## AcScMoO6 (P312)
r2SCAN results
magnitude of the O quadrupole coupling constant: 0.982 MHz
highest zero-field quadrupole resonance frequency of the O nuclei: 0.263 MHz

## Sr2Ni3RhSb4 (P-4m2)
r2SCAN results
ρ × λ (worst axis): 47.9 ×10⁻¹⁶ Ω m²